[r²SCAN] CoNi₃Si₈ [Cmmm, No. 65]: cell volume V = 306.0 Å³, number of formula units Z = 2
[GGA-PBEsol] hexagonal yttrium disilicide: unit-cell volume (Z = 1) = 55.71 Å³
[r²SCAN] Li₆NBr₃ [P2₁/c, No. 14]: volume of the unit cell (Z = 2) = 354.6 Å³
[HSE] Mg₂TeO₅ [Cmcm, No. 63]: volume of the unit cell (32 atoms) = 388.4 Å³
[RPBE] nickel monosulfide [P4₂/m, No. 84]: cell volume V (Z = 8) = 240.5 Å³
[GGA-PBEsol] SrAg2Se2 [P-3m1]: unit-cell volume = 118.5 Å³, number of formula units Z = 1
[r²SCAN] Ti₁₂AlSi₃C₈ [P6₃/mmc, No. 194]: unit-cell volume = 583.2 Å³, number of formula units Z = 2, volume per atom = 12.15 Å³
[SevenNet-l3i5 (machine-learned potential)] TiMoN2 [P3m1]: unit cell volume = 80.48 Å³, number of formula units Z = 2